Computed values

r2SCAN gives LiCu3O4 (Pm-3n) a volume of 10 Å³/atom.

HSE06 predicts that ordered Sc0.5Ga0.5N (No. 166) has a calculated smallest direct gap of 4.265 eV.

r2SCAN predicts that CuNiO2 (No. 152) has a volume of 9 Å³/atom.

LDA predicts that KSnP (P63mc) has a lowest optical phonon at the zone centre (negative if imaginary) of 43.19 cm⁻¹.

PBE gives B2 lithium auride a density of 11.09 g/cm³, an energy above competing phases of -89 meV/atom, a cohesive energy of 2.87 eV/atom and a states at Fermi level of 0.24 per eV per atom.

PBEsol gives ZrBi2 (No. 140) a logarithmic mean energy of the phonons that couple of 10.7 meV and a product of λ and the phonons' mean square energy of 33 meV².

PBEsol predicts that Mo2RhPt (No. 99) has a volume of 15 Å³/atom.

PBEsol, harmonic gives KBaAu4 (No. 191) a lowest optical phonon at Γ (negative if imaginary) by PBEsol of 39 cm⁻¹, a highest phonon at Γ without the LO shift by PBEsol of 133 cm⁻¹, a lowest phonon among the waves that double the cell (negative if imaginary) by PBEsol of 17 cm⁻¹, a most imaginary phonon (negative, or 0 if there is none) by PBEsol of 0 cm⁻¹, a top of the phonon spectrum by PBEsol of 133 cm⁻¹ and a mean phonon frequency by PBEsol of 79 cm⁻¹.

r2SCAN gives TlBi(PO4)2 (No. 82) a formation energy of -1.9 eV/atom.

LDA predicts that an ultrathin sheet of α-germanium selenide (thickness of 2 layers) has a cleavage energy of 0.5 J/m2.

LDA predicts that NaAuBi (P-6m2) has a volume of 23 Å³/atom.

PBE0 predicts that tetragonal germanium disulfide (No. 122) has a calculated band gap of 4.3 eV. Measurements on GeS2 (amorphous) find an optical gap of 3.2 eV (298 K, approximate).

r²SCAN+rVV10 gives Na2PbS2 (No. 164) a Fröhlich coupling α of the electrons of 2.17, a binding of the electrons' large polaron of 53.0 meV, a Fröhlich coupling α of the holes of 3.55, a binding of the holes' large polaron of 87.6 meV, a mean energy of the longitudinal polar phonons of 23 meV and a static permittivity behind the polarons of 37.0.

PBEsol+DMFT at 600 K, paramagnetic gives Cs2CdFeO4 (No. 82) (double counting: following, kelvin: 600) a gap of the paramagnet by DMFT of 0.8 eV, a paramagnet's largest lasting local moment along one axis by DMFT of 3.8 μB and a largest instantaneous local moment along one axis by DMFT of 3.89 μB.

r²SCAN+D4 predicts that Hg2SeBr2 (No. 119) has a formation energy of -0.4 eV/atom.

PBEsol predicts that ordered Ge0.25Si0.75 (No. 115) has an elastic constant C33 of 146.5 GPa, an elastic constant C44 of 71.38 GPa, a Poisson's ratio (Hill average) of 0.224, a Vickers hardness (empirical estimate) of 8.967 GPa, a longitudinal speed of sound in a polycrystal of 7.269 km/s and a transverse speed of sound in a polycrystal of 4.335 km/s.